Computed values

InWTiC (P63mc) by PET-OMat-S (machine-learned potential) => unit-cell volume 118.1 Å³, number of formula units Z 2
MnRuGe (P63/mmc) by DFT-PBEsol => cell volume (6 atoms) 79.15 Å³, volume per atom 13.19 Å³
Mo3TiS4Se4 (P3m1) by GFN1-xTB (tight binding) (remark: doubtful: it relaxed to a cell whose proportions differ from the given one's by over 8%) => unit-cell volume (12 atoms) 226.7 Å³
Al3In2PAs4 (Imm2) by PET-OMat-S (machine-learned potential) => volume of the unit cell 503.3 Å³, number of formula units Z 2
AlOsMoLi (F-43m) by DFT (LDA) => volume of the unit cell (16 atoms) 214.5 Å³
MgPd2Bi (Fm-3m) by DFT-r2SCAN => cell volume V (Z = 4) 293.1 Å³
Zn2Pb2CdSe5 (R3m) by DFT-PBEsol => unit-cell volume (hexagonal axes) 868.1 Å³, number of atoms in the cell 30
MgSr2S3 (P-3m1) by rev-vdW-DF2 => volume of the conventional unit cell (Z = 1) 142.4 Å³
Al2ZnAgLa (Imm2) by DFT-r2SCAN => unit-cell volume (10 atoms) 207.6 Å³
WNb4 (C2/m) by DFT-r2SCAN => unit cell volume (10 atoms) 174.7 Å³
SrCu2Si2 (I4/mmm) by DFT-PBEsol => volume of the unit cell 168.2 Å³, number of formula units Z 2, volume per atom 16.82 Å³
Ga2FeSc6 (P-62m) by DFT-r2SCAN => unit-cell volume (Z = 1) 185.5 Å³